Compound, Symmetry, Theory, Result
rock salt InTe, -, LAK, conventional cell volume (Z = 4) 260.9 Å³
rubidium thallium potassium hydride (Rb2TlKH4), No. 65, DFT-HSE06, conventional cell volume (Z = 2) 387.8 Å³
Hf2Au3In3 intermetallic, No. 115, PET-MAD-S 1.6 (machine-learned potential), conventional cell volume (8 atoms) 157.1 Å³
barium ruthenium cadmium hydride (BaRuCdH6), No. 8, DFT-PBEsol, conventional cell volume 210.0 Å³; number of formula units Z 2
V2MoRu intermetallic, No. 225, DFT-r2SCAN, conventional cell volume (16 atoms) 220.0 Å³
ordered Zn0.75Cd0.25Sn2, No. 221, DFT-r2SCAN, conventional cell volume 310.1 Å³; number of atoms in the cell 12
In2AlP2As, No. 156, MACE-MPA-0+D3(BJ) (machine-learned potential), conventional cell volume 147.4 Å³; number of atoms in the cell 6
Rh2SiSe5, No. 55, r2SCAN+rVV10, conventional cell volume (32 atoms) 667.8 Å³